Calculated properties

Al₄TiO₈ (C2/m, no. 12), element: O, site: O4 by BSE on r2SCAN -> Bethe-Salpeter exciton binding energy E_b of the first O 1s absorption peak 1.6 eV, oxygen K-edge XANES linear dichroic signal 2.12 Mb
Ba₂PbCeO₆ (P2₁/c, no. 14), element: O by BSE on r2SCAN -> Bethe-Salpeter exciton binding energy E_b of the first O 1s absorption peak 0.8 eV, oxygen K-edge XANES linear dichroic signal 1.50 Mb